Computed values

Compound & Space group & Case & measured & Functional & Sommerfeld parameter γ [mJ/(mol K²)] \\
\hline
Zr3IrNi2Zn3 & P-62m & - & - & PBEsol+DMFT & 15.354 \\
Ti$_{3}$C$_{2}$Al MAX phase & - & - & Sommerfeld coefficient = 4.5 mJ/(mol K²) (MAX phase, low-temperature heat capacity) & PBEsol+DMFT & 4.584 \\
calcium nickel nitride (CaNiN) & P4/mmm, No. 123 & - & - & PBEsol+DMFT & 5.064 \\
Nb$_{2}$La$_{5}$O$_{12}$ & C2/m, No. 12 & +2.25% axial strain along [100] at fixed cross-section & - & PBEsol+DMFT & 6.80 \\
Co$_{5}$Ir$_{3}$ & Pmm2, No. 25 & - & - & PBEsol+DMFT & 75.792 \\
Al$_{3}$Cu$_{7}$Ru$_{2}$ & I-4m2, No. 119 & (001)-plane biaxial strain: +3% & - & PBEsol+DMFT & 17.74 \\
V4N3 & - & (100) film, about 8 Å thick & - & PBEsol+DMFT & 15.330 \\
Co$_{6}$PtIrSi$_{4}$ & Pm, No. 6 & (001)-plane biaxial strain: -0.5% & - & PBEsol+DMFT & 48.41 \\
VHf$_{2}$S$_{2}$Se$_{4}$ & P-3m1, No. 164 & uniaxial [0001] strain of +1.6% & - & PBEsol+DMFT & 27.891 \\
MoNiP$_{2}$ & P6$_{3}$/mmc, No. 194 & - & - & PBEsol+DMFT & 2.724 \\
titanium monoarsenide (TiAs) & P4/nmm, No. 129 & - & - & PBEsol+DMFT & 3.586 \\
MoTa$_{2}$ & Fmmm, No. 69 & - & - & PBEsol+DMFT & 6.411 \\